{"formula": "Nb5Bi", "sg": "Cmmm", "xc": "r²SCAN", "magnetic moment [μB per formula unit]": 0.00}
{"formula": "Fe₂Sb", "sg": "P4/nmm", "xc": "WC", "remark": "other calculations of this phase find no net moment", "magnetic moment per formula unit [μB]": 4.82}
{"formula": "EuAs2P8", "sg": "Cmc21", "xc": "PBE+U", "remark": "another spin order may be lower", "net moment per formula unit [μB]": 7.00}
{"formula": "NaSr₂Ge₂N₂", "sg": "P2₁/m", "xc": "r2SCAN+rVV10", "magnetic moment per formula unit [μB]": 0.00}
{"formula": "OsAsTe", "sg": "P2₁", "xc": "r²SCAN", "magnetic moment [μB per formula unit]": 0.00}
{"formula": "Ba5SrFe4Ga2Si3O21", "sg": "P2", "xc": "r2SCAN+U", "net magnetic moment [μB/formula unit]": 0.00}
{"formula": "CdBrF", "sg": "Pnma", "xc": "HSEsol", "total magnetic moment per formula unit [μB]": 0.00}
{"formula": "MgMnSe₂", "sg": "P4/mmm", "xc": "GGA-PBEsol", "remark": "not the ground state", "magnetic moment per formula unit [μB]": 4.72}
{"formula": "La₂Rh₃Ga", "sg": "R3̄m", "xc": "r²SCAN", "net magnetic moment [μB per formula unit]": 0.00}
{"formula": "V5S8", "sg": "C2/m", "xc": "r²SCAN", "remark": "the magnetic order is undecided", "total magnetization per formula unit [μ_B]": 1.24}
{"formula": "SrAg₂₄Ni₇F₄₈", "sg": "P1̄", "xc": "r2SCAN+U", "net magnetic moment [μB/formula unit]": 6.00}
{"formula": "BeMnSiO₄", "sg": "Cc", "xc": "r2SCAN+U", "net moment per formula unit [μB]": 0.00}
{"formula": "CeMo₆S₈", "sg": "R3̄", "xc": "r2SCAN+rVV10", "remark": "the magnetic order is undecided", "magnetic moment [μB per formula unit]": 0.00}
{"formula": "LaRuSi2", "sg": "Cmcm", "xc": "r²SCAN", "total magnetic moment per formula unit [μB]": 0.00}
{"formula": "HfTeO₅", "sg": "P2₁/c", "xc": "r²SCAN", "magnetic moment per formula unit [μB]": 0.00}
{"formula": "FeO", "sg": "Fm3̄m", "xc": "DFT-LDA", "remark": "other calculations of this phase find no net moment", "total spin moment per formula unit [μB]": 3.91}
{"formula": "TiReS₃Se", "sg": "P3m1", "xc": "DFT-LDA", "net moment [μB/formula unit]": 0.00}
{"formula": "ReRh₂Pt", "sg": "P4/mmm", "xc": "r²SCAN", "magnetic moment [μB per formula unit]": 0.00}
{"formula": "Na2Ni(CO3)(SO4)", "sg": "P21/m", "xc": "r2SCAN+U", "magnetic moment [μB per formula unit]": 0.00}
{"formula": "Ba₃Ta₄O₁₂F₂", "sg": "R3̄m", "xc": "r²SCAN", "net magnetic moment [μB/formula unit]": 0.00}
{"formula": "GdCuHg₁₀Se₄S₈", "sg": "P1", "xc": "r2SCAN+rVV10", "remark": "the magnetic order is undecided", "net moment [μB/formula unit]": 7.00}
{"formula": "ScAsO4·2H2O", "sg": "P21/c", "xc": "r2SCAN+rVV10", "net moment per formula unit [μB]": 0.00}
{"formula": "Rb₂PuO₂Cl₄", "sg": "C2/m", "xc": "PBEsol+U", "remark": "other calculations of this phase find no net moment", "net moment [μB/formula unit]": 2.00}
{"formula": "A15 V₃Si", "xc": "HSE", "total spin moment [μB per formula unit]": 0.46}
{"formula": "Mo₂VWS₈", "sg": "P6̄m2", "xc": "DFT-LDA", "magnetic moment [μB per formula unit]": 0.00}
{"formula": "IrPtAl₂", "sg": "Fm3̄m", "xc": "r²SCAN", "total magnetic moment per formula unit [μB]": 0.00}
{"formula": "La2RuH6", "sg": "Fm-3m", "xc": "r²SCAN", "remark": "the magnetic order is undecided", "total spin moment [μB/formula unit]": 0.6}
{"formula": "Y₃InN₄", "sg": "Cmcm", "xc": "r²SCAN", "net magnetic moment [μB/formula unit]": 0.00}
{"formula": "UZr₂TaN₄", "sg": "P3m1", "xc": "r²SCAN", "remark": "the magnetic order is undecided", "M_tot [μB per formula unit]": 0.00}
{"formula": "Hf₉Zr₄Fe₂₃", "sg": "Amm2", "xc": "r²SCAN", "magnetic moment [μB per formula unit]": 41.70}
{"formula": "MnP₂O₇", "sg": "C2/m", "xc": "r2SCAN+U", "magnetic moment [μB/formula unit]": 0.00}
{"formula": "BaCoTeO₆", "sg": "P312", "xc": "r2SCAN+U", "magnetic moment [μB per formula unit]": 0.00}